First-principles data

Task: estimate the r2SCAN+U result for Li2MnF4 (I4/mmm).
Answer: density ρ 3.20 g/cm3

Task: estimate the r2SCAN+rVV10 result for Na3Pb2Cl7 (Cm).
Answer: formation enthalpy -1.79 eV/atom

Q: What does r²SCAN give for SrPb(TeO3)2 (Pm)?
A: The εs is 30.4.

Q: What does PET-OMAD-S (machine-learned potential) give for yttrium(III) phosphide (Fm-3m)?
A: The modulus of rigidity (Hill average) is 57.40 GPa, the Hill Young's modulus EH is 142.9 GPa, the elastic stiffness c11 is 220.3 GPa, the elastic stiffness c12 is 29.84 GPa, the elastic stiffness c44 is 40.39 GPa and the highest phonon frequency at q = 0 for the cell used in the calculation is 284.8 cm⁻¹.

Q: What does r²SCAN give for Hf2CN (I4_1/amd)?
A: The density ρ is 13.20 g/cm3, the signed distance to the hull of all other phases (positive above) is -13 meV/atom, the cohesion energy is 7.85 eV/atom and the total DOS at the Fermi energy is 0.20 per eV per atom.

Q: What does PBEsol give for delafossite LaCuO2 (R-3m)?
A: The electron effective mass m* is 0.74 mₑ.

Q: What does r2SCAN, for the best-conducting or the mean polarisation give for LiPd2Al4 (R-3m)?
A: The energy of the lowest-lying plasmon mode for the most conducting or the mean polarization is 2.39 eV.

In the lab, V2O5 (orthorhombic, Pmmn) shows a cohesive energy of 3802 kJ/mol (atomization energy at 0 K). In the lab, V2O5 (rhombic, Pmmn) shows a density of 3.357 g/cm³ (291 K).
Task: estimate the r2SCAN+rVV10 result for divanadium pentoxide (Cmcm).
Answer: density ρ 3.09 g/cm3 and cohesion energy 5.89 eV/atom

Q: What does r²SCAN give for Na2GeTeO6 (R3)?
A: The density ρ is 4.74 g/cm3, the signed distance to the hull of all other phases (positive above) is -44 meV/atom and the cohesion energy is 4.22 eV/atom.

Task: estimate the r2SCAN result for H/OH-functionalized (111) diamond (H:OH = 2:1, ε = −1%).
Answer: ionization potential 3.86 eV

Task: estimate the PBE result for CuPt-type InGaP2 (-2% biaxial strain in the (0001) plane).
Answer: lowest zone-centre optic mode frequency (negative when imaginary) 63.63 cm⁻¹

Task: estimate the r²SCAN result for NiBe2Zn (Fm-3m).
Answer: V/N 9.7 Å³ per atom